Within HSE06 + spin-orbit coupling, GaCuOS [P21/c, no. 14] is found to have an intrinsic σ/τ at 900 K of 0.0028 ×10¹⁸ per Ω m s.